DFT results

Calculations on cadmium hexacyanoosmate(II) (Cd₂Os(CN)₆) in No. 162 with r²SCAN yield a phonon contribution to the Helmholtz free energy (T = 50 K) of 101 meV per atom, a phonon contribution to the Helmholtz free energy (T = 100 K) of 99 meV per atom, a phonon contribution to the Helmholtz free energy (T = 200 K) of 88 meV per atom, a phonon contribution to the Helmholtz free energy (T = 298 K) of 70 meV per atom, a phonon contribution to the Helmholtz free energy (T = 600 K) of -18 meV per atom and a phonon contribution to the Helmholtz free energy (T = 1000 K) of -184 meV per atom.